First-principles data

Compound  Symmetry  Functional  Result
AgAuCu3Al5  Cm, #8  SevenNet-0 (machine-learned potential)  unit cell volume (Z = 2) 309.7 Å³
MoNiGa  I4mm  MACE-MPA-0 (machine-learned potential)  unit cell volume 80.97 Å³; number of formula units Z 2